DFT results

[r²SCAN+rVV10 shifted to the HSE06 gap] C10H16ClN3O3 (P-1): long-wavelength limit of the optical refractive index n_∞ = 1.84, ε_inf = 3.40, RI at 589 nm = 2.04, long-wavelength refractive-index anisotropy = 0.600, double refraction for 589 nm light = 1.019, direct optical absorption onset E_onset at 1 μm⁻¹ = 2.67 eV
[r²SCAN+rVV10] C5FeS5 (C2/c): orientationally averaged effective hole mass (harmonic average) = 2.005 m₀
[r²SCAN+rVV10] Nb2WSeS5 (Cm): bare conduction-electron plasma energy E_p = 2.73 eV, minimum unscreened ħω_p over polarizations = 0.41 eV, ħω of the lowest plasmon = 1.04 eV, width of the transparent region above the plasmon frequency = 1.04 eV, total solar absorptance of an opaque surface = 68 %, light transmittance τ_v of a 10 nm layer = 65 %
[r²SCAN+rVV10] Rb2AgI3 (Pnma): Pugh ratio (K/G) = 2.22, longitudinal sound velocity = 2.32 km/s, v_t = 1.23 km/s, average acoustic velocity = 1.37 km/s, T_D = 119 K, minimum lattice thermal conductivity = 0.22 W/(m K)
[r²SCAN] ScTaIr2 (Pm): bare conduction-electron plasma energy E_p = 4.61 eV, minimum unscreened ħω_p over polarizations = 3.95 eV, ħω of the lowest plasmon = 14.16 eV, total solar absorptance of an opaque surface = 42 %, light transmittance τ_v of a 10 nm layer = 21 %, hyperbolic window width = 0.00 eV
[r²SCAN] La2NiCu3Si4 (P-4m2): La 5d partial density of states at the Fermi level per eV per La atom = 0.50, La 4f partial density of states at the Fermi level per eV per La atom = 0.079, Ni 3d partial density of states at the Fermi level per eV per Ni atom = 0.57, Cu 3d partial density of states at the Fermi level per eV per Cu atom = 0.11, Si 3p partial density of states at the Fermi level per eV per Si atom = 0.29
[r²SCAN] Sr3Pd7In2 (R-3m): principal EFG component V_zz at the In site = -14.7 ×10²¹ V/m², quadrupole asymmetry parameter for indium = 0.00, modulus of the indium nuclear quadrupole coupling e²Qq/h = 274 MHz, position of the highest-frequency peak in the indium NQR spectrum = 45.6 MHz
[r²SCAN+rVV10 with HSE06 band edges] film of R-3c CaCO3(10-11) on Pnna BiNbO4(010), fit 2: VBM of the film relative to the substrate = -0.536 eV, CBM of the film relative to the substrate = 2.46 eV
[r²SCAN+rVV10] ZnSnBi2 (I-42d), (001) surface, top layer Sn (out of ZnSn), then 2 Bi: work function = 4.51 eV
[r²SCAN] ScFeGa5 (P4/mmm): D(E_F) = 0.26 per eV per atom
[r²SCAN] Tb5Te6 (C2/m): unscreened plasma frequency ω_p from the r²SCAN functional = 3.78 eV, ρ(300 K) for 8 nm × 8 nm wire from r2SCAN = 48.5 μΩ-cm, phonon contribution to the resistivity at 77 K (Ziman formula, r2SCAN meta-GGA) = 9.07 μΩ-cm, Drude relaxation time at 300 K (r2SCAN) = 8.1 fs, r2SCAN phonon-limited TCR at 300 K = 0.342 % per K, resistivity anisotropy ρ_max/ρ_min (r2SCAN) = 1.76
[r²SCAN with spin–orbit coupling] V2CoIr (P4/mmm): m_orb(Co) for M ∥ c = 0.046 Bohr magnetons, m_orb(Co) for M ∥ a = 0.048 Bohr magnetons
[HSE] ZnVP2O7 (P-1): calculated direct band gap = 3.01 eV
[r²SCAN+rVV10] RbPuTeBr2 (Cmcm): effective density of states in the valence band at 300 K = 3.9e+19 per cm³, spacing between the uppermost valence band and the next one of like spin = 0.00 eV, magnitude of the VBM offset between spin channels = 1.07 eV
[r²SCAN shifted to the HSE06 gap] SrBiO2F (P21/m): long-wavelength limit of the optical refractive index n_∞ = 1.89, ε_inf = 3.58, RI at 589 nm = 1.95, long-wavelength refractive-index anisotropy = 0.106, double refraction for 589 nm light = 0.124, constringence = 21
[r²SCAN+D4] SiTe (Cmc21), 2D sheet, 1 layer: cleavage energy E_cl = 0.25 J/m2